1. Fe2CrVO6 (space group R3): DFT-r2SCAN highest magnetic moment on any atom 3.75 Bohr magnetons, energy change from FM to the most stable non-FM ordering -210 meV per magnetic atom
2. Cr₃F₇ (space group P2₁/m, no. 11): r²SCAN+U highest magnetic moment on any atom 2.92 Bohr magnetons, saturation magnetisation μ_0M_s 0.00 T, energy change from FM to the most stable non-FM ordering -60.9 meV per magnetic atom
3. mullite-type YMn₂O₅: r²SCAN+U highest magnetic moment on any atom 3.27 Bohr magnetons, saturation magnetisation μ_0M_s 0.00 T, energy change from FM to the most stable non-FM ordering -7 meV per magnetic atom; vs observed: YMn2O5 (phase not stated): ordered moment 3.25 μB (for Mn, 4.2 K, Mn3+ site, helical order, neutron diffraction)
4. CrV₂O₆ (space group P4₂/mnm, no. 136): DFT-r2SCAN highest magnetic moment on any atom 2.24 Bohr magnetons, saturation magnetisation μ_0M_s 0.53 T, magnitude of the spin polarization at the Fermi level 100 %, energy change from FM to the most stable non-FM ordering 15 meV per magnetic atom
5. MgTi₂VPd₂ (space group P4/mmm, no. 123): DFT-r2SCAN highest magnetic moment on any atom 1.42 Bohr magnetons, saturation magnetisation μ_0M_s 0.00 T, magnitude of the spin polarization at the Fermi level 0.0 %, energy change from FM to the most stable non-FM ordering -13 meV per magnetic atom
6. NpHf₄C₅ (space group I4/mmm, no. 139): DFT-r2SCAN highest magnetic moment on any atom 2.18 Bohr magnetons, saturation magnetisation μ_0M_s 0.00 T, magnitude of the spin polarization at the Fermi level 0.0 %, energy change from FM to the most stable non-FM ordering -11 meV per magnetic atom
7. MnHfN₂ (space group P4/mmm, no. 123): DFT-r2SCAN highest magnetic moment on any atom 3.74 Bohr magnetons, saturation magnetisation μ_0M_s 1.12 T, magnitude of the spin polarization at the Fermi level 25 %, energy change from FM to the most stable non-FM ordering 20 meV per magnetic atom
8. UNb₃ (space group Fm3̄m, no. 225): DFT-r2SCAN highest magnetic moment on any atom 1.20 Bohr magnetons, saturation magnetisation μ_0M_s 0.00 T, magnitude of the spin polarization at the Fermi level 0.0 %, energy change from FM to the most stable non-FM ordering -35 meV per magnetic atom
9. NiAs-type vanadium phosphide (space group P6₃/mmc, no. 194): r²SCAN+rVV10 highest magnetic moment on any atom 1.09 Bohr magnetons, saturation magnetisation μ_0M_s 0.00 T, magnitude of the spin polarization at the Fermi level 0.0 %, energy change from FM to the most stable non-FM ordering -47 meV per magnetic atom
10. PaCoAsH₂ (space group P6̄m2, no. 187): DFT-r2SCAN highest magnetic moment on any atom 0.44 Bohr magnetons, saturation magnetisation μ_0M_s 0.00 T, magnitude of the spin polarization at the Fermi level 0.0 %, energy change from FM to the most stable non-FM ordering -7 meV per magnetic atom
11. LiCoSeCl (space group I2₁2₁2₁, no. 24): DFT-r2SCAN highest magnetic moment on any atom 2.36 Bohr magnetons, saturation magnetisation μ_0M_s 0.00 T, energy change from FM to the most stable non-FM ordering -48.8 meV per magnetic atom
12. ferric oxide (space group Cc, no. 9): DFT-PBE highest magnetic moment on any atom 3.13 Bohr magnetons, saturation magnetisation μ_0M_s 0.00 T, energy change from FM to the most stable non-FM ordering -683 meV per magnetic atom; vs observed: Fe2O3 (maghemite (gamma)): saturation magnetisation 0.478 T; Fe2O3 (α, corundum, R-3c): ordered moment 5 μB (for Fe)
13. MnRh2Al4 (space group R-3m): DFT-r2SCAN highest magnetic moment on any atom 3.47 Bohr magnetons, saturation magnetisation μ_0M_s 0.00 T, magnitude of the spin polarization at the Fermi level 0.0 %, energy change from FM to the most stable non-FM ordering -12 meV per magnetic atom
14. Mn₃Ge₂Sb (space group P6₃/mmc, no. 194): DFT-r2SCAN highest magnetic moment on any atom 3.53 Bohr magnetons, saturation magnetisation μ_0M_s 1.05 T, magnitude of the spin polarization at the Fermi level 11 %, energy change from FM to the most stable non-FM ordering 83.2 meV per magnetic atom
15. Cs₂Mn₃S₄ (space group Ibam, no. 72): r²SCAN+rVV10 highest magnetic moment on any atom 4.10 Bohr magnetons, saturation magnetisation μ_0M_s 0.00 T, energy change from FM to the most stable non-FM ordering -294 meV per magnetic atom
16. Ni₃Be (space group Pm3̄m, no. 221): DFT-PBE highest magnetic moment on any atom 0.44 Bohr magnetons, saturation magnetisation μ_0M_s 0.35 T, magnitude of the spin polarization at the Fermi level 36 %, energy change from FM to the most stable non-FM ordering 14 meV per magnetic atom